Simulation summary

orthorhombic Gd3MoO7 (gadolinium molybdenum oxide) [P212121]; r2SCAN+U; V_zz at the Mo nucleus -4.81 ×10²¹ V/m²; asymmetry parameter of the electric field gradient at Mo 0.34; abs(C_Q) for Mo 2.56 MHz; highest-frequency Mo NQR line 0.750 MHz
tetragonal YbFe2Si2 (ytterbium iron silicide) [I4/mmm]; r²SCAN; V_zz at the Fe nucleus -1.59 ×10²¹ V/m²; asymmetry parameter of the electric field gradient at Fe 0.00; V_zz at the Si nucleus 1.36 ×10²¹ V/m²; asymmetry parameter of the electric field gradient at Si 0.00
triclinic C10H13Cl3S2Se [P-1]; r2SCAN+rVV10; V_zz at the Se nucleus -106 ×10²¹ V/m²; asymmetry parameter of the electric field gradient at Se 0.05
BeInVF6 [P1]; r2SCAN+U+rVV10; V_zz at the Be nucleus 0.149 ×10²¹ V/m²; asymmetry parameter of the electric field gradient at Be 0.96; abs(C_Q) for Be 0.191 MHz; highest-frequency Be NQR line 0.109 MHz; V_zz at the In nucleus -8.53 ×10²¹ V/m²; asymmetry parameter of the electric field gradient at In 0.38
tetragonal Y2TaIr4Ga3 intermetallic [P-4m2]; r²SCAN; V_zz at the Y nucleus 0.78 ×10²¹ V/m²; asymmetry parameter of the electric field gradient at Y 0.72; asymmetry parameter of the electric field gradient at Ta 0.00
Y2Al2Sn [P4/mbm]; r²SCAN; V_zz at the Sn nucleus -8.83 ×10²¹ V/m²; asymmetry parameter of the electric field gradient at Sn 0.00
trigonal CsAgPbF6 (cesium silver lead fluoride) [P312]; r²SCAN; V_zz at the Cs nucleus -3.18 ×10²¹ V/m²; asymmetry parameter of the electric field gradient at Cs 0.00; abs(C_Q) for Cs 0.263 MHz; highest-frequency Cs NQR line 0.056 MHz; V_zz at the Ag nucleus 3.93 ×10²¹ V/m²; asymmetry parameter of the electric field gradient at Ag 0.00
triclinic C10H24AlN3 [P-1]; r2SCAN+rVV10; V_zz at the Al nucleus 4.92 ×10²¹ V/m²; asymmetry parameter of the electric field gradient at Al 0.46; abs(C_Q) for Al 17.4 MHz; highest-frequency Al NQR line 5.03 MHz
C6H18Cl2MnN18O4 [P3]; r2SCAN+rVV10; V_zz at the Mn nucleus 2.08 ×10²¹ V/m²; asymmetry parameter of the electric field gradient at Mn 0.00; abs(C_Q) for Mn 16.6 MHz; highest-frequency Mn NQR line 4.98 MHz
orthorhombic Ag6SnBi intermetallic [Pmm2]; r²SCAN; V_zz at the Sn nucleus 1.24 ×10²¹ V/m²; asymmetry parameter of the electric field gradient at Sn 0.21; V_zz at the Bi nucleus -9.59 ×10²¹ V/m²; asymmetry parameter of the electric field gradient at Bi 0.27; abs(C_Q) for Bi 97.8 MHz; highest-frequency Bi NQR line 16.2 MHz
trigonal RbLiTcCl6 (rubidium lithium technetium chloride) [P-31c]; r2SCAN+rVV10; V_zz at the Cl nucleus 15.0 ×10²¹ V/m²; asymmetry parameter of the electric field gradient at Cl 0.14; abs(C_Q) for Cl 29.6 MHz; highest-frequency Cl NQR line 14.9 MHz
hexagonal BaNi2Al9 intermetallic [P6/mmm]; r²SCAN; V_zz at the Ba nucleus 0.92 ×10²¹ V/m²; asymmetry parameter of the electric field gradient at Ba 0.00; abs(C_Q) for Ba 5.26 MHz; highest-frequency Ba NQR line 2.63 MHz; V_zz at the Ni nucleus -1.78 ×10²¹ V/m²; asymmetry parameter of the electric field gradient at Ni 0.00
triclinic Na4WO5 (sodium tungsten oxide) [P-1]; r²SCAN; V_zz at the W nucleus -24.5 ×10²¹ V/m²; asymmetry parameter of the electric field gradient at W 0.21
orthorhombic TaCoNiPt intermetallic [Pmmm]; r²SCAN; V_zz at the Ta nucleus 4.30 ×10²¹ V/m²; abs(C_Q) for Ta 330 MHz; highest-frequency Ta NQR line 70.2 MHz; V_zz at the Co nucleus 2.46 ×10²¹ V/m²; asymmetry parameter of the electric field gradient at Co 0.15
tetragonal Y3RuCu2 intermetallic [P4/mmm]; r²SCAN; V_zz at the Ru nucleus 2.84 ×10²¹ V/m²; asymmetry parameter of the electric field gradient at Ru 0.00; abs(C_Q) for Ru 31.6 MHz; highest-frequency Ru NQR line 9.48 MHz; V_zz at the Cu nucleus -0.54 ×10²¹ V/m²; asymmetry parameter of the electric field gradient at Cu 0.00
triclinic Ca2FeWO6 (calcium iron tungsten oxide) [P-1]; r2SCAN+U; V_zz at the Ca nucleus -2.81 ×10²¹ V/m²; asymmetry parameter of the electric field gradient at Ca 0.63; abs(C_Q) for Ca 2.78 MHz; highest-frequency Ca NQR line 0.570 MHz; V_zz at the Fe nucleus 15.6 ×10²¹ V/m²; asymmetry parameter of the electric field gradient at Fe 0.37
hexagonal SrAgSi (strontium silver silicide) [P-6m2]; r²SCAN; V_zz at the Sr nucleus -2.99 ×10²¹ V/m²; asymmetry parameter of the electric field gradient at Sr 0.00; abs(C_Q) for Sr 22.0 MHz; highest-frequency Sr NQR line 3.67 MHz; V_zz at the Ag nucleus 15.4 ×10²¹ V/m²; asymmetry parameter of the electric field gradient at Ag 0.00
monoclinic C16H13BrN2O3 [Cc]; r2SCAN+rVV10; V_zz at the Br nucleus 73.1 ×10²¹ V/m²; asymmetry parameter of the electric field gradient at Br 0.07; abs(C_Q) for Br 545 MHz; highest-frequency Br NQR line 273 MHz
orthorhombic Ba4PdAu3 intermetallic [Pmm2]; r²SCAN; V_zz at the Pd nucleus 5.00 ×10²¹ V/m²; asymmetry parameter of the electric field gradient at Pd 0.72; abs(C_Q) for Pd 79.8 MHz; highest-frequency Pd NQR line 22.1 MHz
Ca5Si2As2 [Cmce]; r2SCAN+rVV10; V_zz at the Si nucleus -1.28 ×10²¹ V/m²; asymmetry parameter of the electric field gradient at Si 0.29; V_zz at the As nucleus 1.66 ×10²¹ V/m²; asymmetry parameter of the electric field gradient at As 0.44; abs(C_Q) for As 12.5 MHz; highest-frequency As NQR line 6.46 MHz
monoclinic La5Rh2Ga5 intermetallic [C2/m]; r²SCAN; V_zz at the Rh nucleus 18.3 ×10²¹ V/m²; asymmetry parameter of the electric field gradient at Rh 0.15
orthorhombic LaFeSi2 (lanthanum iron silicide) [Pnma]; r²SCAN; V_zz at the La nucleus -2.82 ×10²¹ V/m²; asymmetry parameter of the electric field gradient at La 0.57; abs(C_Q) for La 14.0 MHz; highest-frequency La NQR line 2.91 MHz; V_zz at the Fe nucleus -5.07 ×10²¹ V/m²; asymmetry parameter of the electric field gradient at Fe 0.01
trigonal CsNaPaCl6 (cesium sodium protactinium chloride) [P-31c]; r2SCAN+rVV10; V_zz at the Cs nucleus -3.42 ×10²¹ V/m²; asymmetry parameter of the electric field gradient at Cs 0.00; abs(C_Q) for Cs 0.284 MHz; highest-frequency Cs NQR line 0.061 MHz; V_zz at the Na nucleus 0.055 ×10²¹ V/m²; asymmetry parameter of the electric field gradient at Na 0.00
monoclinic Rb3Ba2NpSe6 (rubidium barium neptunium selenide) [C2/m]; r2SCAN+rVV10; V_zz at the Ba nucleus 6.05 ×10²¹ V/m²; asymmetry parameter of the electric field gradient at Ba 0.07; abs(C_Q) for Ba 34.5 MHz; highest-frequency Ba NQR line 17.3 MHz
orthorhombic TiCuGaAl intermetallic [Pmmm]; r²SCAN; V_zz at the Al nucleus 2.39 ×10²¹ V/m²; asymmetry parameter of the electric field gradient at Al 0.47; abs(C_Q) for Al 8.46 MHz; highest-frequency Al NQR line 2.44 MHz
ammonium fluoride-I; r2SCAN+rVV10; V_zz at the N nucleus -0.014 ×10²¹ V/m²; asymmetry parameter of the electric field gradient at N 0.00; abs(C_Q) for N 0.0069 MHz; highest-frequency N NQR line 0.0052 MHz; V_zz at the F nucleus -0.073 ×10²¹ V/m²; asymmetry parameter of the electric field gradient at F 0.00
hexagonal CsYO2 (cesium yttrium oxide) [P63/mmc]; r²SCAN; V_zz at the O nucleus 0.088 ×10²¹ V/m²; asymmetry parameter of the electric field gradient at O 0.00; abs(C_Q) for O 0.054 MHz; highest-frequency O NQR line 0.016 MHz
triclinic BaSr3Pd intermetallic [P-1]; r2SCAN+rVV10; V_zz at the Ba nucleus -3.71 ×10²¹ V/m²; asymmetry parameter of the electric field gradient at Ba 0.46; abs(C_Q) for Ba 21.2 MHz; highest-frequency Ba NQR line 11.0 MHz
tetragonal YAu2Si2 (yttrium gold silicide) [P4/nmm]; r²SCAN; V_zz at the Y nucleus 3.00 ×10²¹ V/m²; asymmetry parameter of the electric field gradient at Y 0.00
orthorhombic SrCu5P3 (strontium copper phosphide) [Cmcm]; r²SCAN; V_zz at the Sr nucleus -0.57 ×10²¹ V/m²; asymmetry parameter of the electric field gradient at Sr 0.76; abs(C_Q) for Sr 4.22 MHz; highest-frequency Sr NQR line 0.668 MHz
tetragonal Ba4PdP2 (barium palladium phosphide) [I-42d]; r2SCAN+rVV10; V_zz at the Ba nucleus -7.60 ×10²¹ V/m²; asymmetry parameter of the electric field gradient at Ba 0.35; abs(C_Q) for Ba 43.4 MHz; highest-frequency Ba NQR line 22.1 MHz; V_zz at the P nucleus -1.74 ×10²¹ V/m²; asymmetry parameter of the electric field gradient at P 0.51
cubic Cs2PoI6 [Fm-3m]; r2SCAN+rVV10; V_zz at the Cs nucleus 0.00 ×10²¹ V/m²; V_zz at the Po nucleus 0.00 ×10²¹ V/m²; V_zz at the I nucleus 54.5 ×10²¹ V/m²; asymmetry parameter of the electric field gradient at I 0.00; abs(C_Q) for I 906 MHz; highest-frequency I NQR line 272 MHz